DFT results

| Compound | Space group | Functional | Energy above the hull (EAH) [meV/atom] | Cohesive energy per atom [eV/atom] | Electronic density of states at the Fermi level N(E_F) [per eV per atom] | Band value of the electronic specific heat coefficient [mJ/(mol K²)] | Calculated density [g/cc] |
|---|---|---|---|---|---|---|---|
| V2MnGa2 intermetallic | C2/m | DFT-r2SCAN | 64 | 3.89 | 0.39 | 4.65 | 7.03 |